orthorhombic Mg2CdPd3Zn2 in Immm was studied in r²SCAN+rVV10, where its unit cell volume equals 246.6 Å³ and its number of formula units Z equals 2.
Within r²SCAN+rVV10, tetragonal CaRhB in P4/nmm is found to have a cell volume of 116.6 Å³ and a number of formula units Z of 2.
BaZrSi2O7 in C2 was studied in PBEsol, where its unit cell volume equals 294.9 Å³, its number of atoms in the cell equals 22 and its volume per atom equals 13.40 Å³.
LaAgBiSb in P4/nmm was studied in PW91, where its cell volume V (8 atoms) equals 223.4 Å³.
Within r2SCAN, tetragonal ZrBeSi in I41md is found to have a conventional cell volume of 174.8 Å³ and a number of formula units Z of 4.
tetragonal Pb3CdS4 in P4/mmm was studied in PBEsol, where its unit-cell volume equals 194.5 Å³ and its number of formula units Z equals 1.
rhombohedral HgIn4P4Te in R3m was studied in r²SCANh+SOC, where its unit cell volume (hexagonal axes) equals 812.6 Å³, its number of formula units Z equals 3 and its volume per atom equals 27.09 Å³.
Within PBE, LuInGa2O6 in P-3m1 is found to have a unit cell volume (10 atoms) of 122.7 Å³.
Within PBE, rhombohedral FeCu4 in R-3m is found to have a unit cell volume (hexagonal axes) of 179.0 Å³ and a number of formula units Z of 3.
Within r²SCAN+SOC, orthorhombic TaNb2Ge6 in C222 is found to have a unit cell volume (Z = 2) of 290.1 Å³.
Within WC, rhombohedral K2BaMo2O8 in R-3m is found to have a volume of the unit cell (hexagonal axes, 39 atoms) of 650.2 Å³.
CrSn(SO4)2 in C2/m was studied in r²SCAN+U, where its cell volume equals 324.5 Å³ and its number of atoms in the cell equals 24.
chalcopyrite AgAlS2 was studied in PBEsol, where its unit cell volume (16 atoms) equals 330.8 Å³.
defect chalcopyrite CdIn2Te4 in I-4 was studied in LDA, where its unit cell volume equals 459.9 Å³, its number of atoms in the cell equals 14 and its volume per atom equals 32.85 Å³.
orthorhombic NiAuSn8 in C222 was studied in PBE, where its unit cell volume (Z = 2) equals 497.8 Å³ and its volume per atom equals 24.89 Å³.
Within HSE06, cubic Cs2LiBiF6 in Fm-3m is found to have a volume of the conventional unit cell of 726.4 Å³, a number of atoms in the cell of 40 and a volume per atom of 18.16 Å³.